Computed values

We ran PET-OMat-S (machine-learned potential) on Mg₄ScSe₅ (space group I4/mmm) and found that its volume of the conventional unit cell (Z = 2) is 419.0 Å³.

When ScMnInBi₃ (space group P3̄m1) is calculated with r2SCAN+rVV10, the volume of the conventional unit cell is 340.8 Å³ and the number of formula units Z is 2.

When Cd₃TeS₂ (space group C2) is calculated with PET-OMat-S (machine-learned potential), the volume of the conventional unit cell is 621.3 Å³ and the number of formula units Z is 4.

When alpha-ThSi2-type LaGe2 (space group I41/amd) is calculated with PET-MAD-S 1.6 (machine-learned potential), the volume of the conventional unit cell is 282.7 Å³ and the number of formula units Z is 4.

We ran r2SCAN+rVV10 on C4H11AuBIN2 (space group P-1) and found that its volume of the conventional unit cell is 455.2 Å³ and its number of atoms in the cell is 40.

When Zn2SeTe (space group R3m) is calculated with DFT-LDA, the volume of the conventional unit cell (hexagonal axes) is 294.7 Å³, the number of formula units Z is 3 and the volume per atom is 24.56 Å³.

We ran r2SCAN meta-GGA on W₄Mo₅ (space group I4/mmm) and found that its volume of the conventional unit cell is 283.5 Å³ and its number of formula units Z is 2.

We ran HSE06 hybrid DFT on RuPtNiAl (space group F4̄3m) and found that its volume of the conventional unit cell (Z = 4) is 213.4 Å³ and its volume per atom is 13.34 Å³.

When BaPbCu₄O₆ (space group C222₁) is calculated with r2SCAN meta-GGA, the volume of the conventional unit cell (48 atoms) is 662.4 Å³.

When La6As2SbP3 (space group C2/m) is calculated with MACE-MPA-0 (machine-learned potential), the volume of the conventional unit cell (24 atoms) is 709.0 Å³ and the volume per atom is 29.54 Å³.

We ran r2SCAN meta-GGA on MgPt(BO3)2 (space group R-3) and found that its volume of the conventional unit cell (hexagonal axes, Z = 3) is 276.6 Å³.

We ran MS-B86bl on CaAl₂Te₄ (space group I422) and found that its volume of the conventional unit cell is 457.5 Å³ and its number of atoms in the cell is 14.

We ran MACE-MPA-0 (machine-learned potential) on Ga4AlAs5 (space group Imm2) and found that its volume of the conventional unit cell is 471.6 Å³, its number of atoms in the cell is 20 and its volume per atom is 23.58 Å³.

When SnCaF₄ (space group P4/mmm) is calculated with DFT (PBEsol), the volume of the conventional unit cell (6 atoms) is 88.32 Å³.

We ran rVV10 on Bi₅PSe₃Te₃ (space group P3m1) and found that its volume of the conventional unit cell is 381.5 Å³, its number of atoms in the cell is 12 and its volume per atom is 31.79 Å³.

When zinc germanium nitride (space group R3m) is calculated with DFT (PBEsol), the volume of the conventional unit cell (hexagonal axes, 12 atoms) is 138.0 Å³ and the volume per atom is 11.50 Å³.

We ran r2SCAN+D3(BJ)-ATM on Fr₂ThI₆ (space group P3̄m1) and found that its volume of the conventional unit cell (Z = 1) is 437.4 Å³ and its volume per atom is 48.60 Å³.

We ran r2SCAN+U on Cu₅FeSc₅CrO₁₃ (space group P3m1) and found that its volume of the conventional unit cell (Z = 1) is 307.0 Å³.

When Rb2LiSeI (space group P4/nmm) is calculated with r2SCAN meta-GGA, the volume of the conventional unit cell is 357.5 Å³ and the number of formula units Z is 2.

When AlGaP₂ (space group P3m1) is calculated with DFT (PBEsol), the volume of the conventional unit cell is 81.14 Å³, the number of formula units Z is 1 and the volume per atom is 20.29 Å³.

When AgScS₂ (space group P4̄m2) is calculated with vdW-DF, the volume of the conventional unit cell (Z = 1) is 103.9 Å³.

We ran DFT (PBE) on Pt₄Bi₅P₃ (space group R3) and found that its volume of the conventional unit cell (hexagonal axes, 36 atoms) is 799.8 Å³.

When VMnIn2 (space group P4/mmm) is calculated with r2SCAN meta-GGA, the volume of the conventional unit cell is 74.08 Å³ and the number of atoms in the cell is 4.

When BaPbSe₂ (space group Pmm2) is calculated with r2SCAN+rVV10, the volume of the conventional unit cell (Z = 1) is 131.7 Å³ and the volume per atom is 32.93 Å³.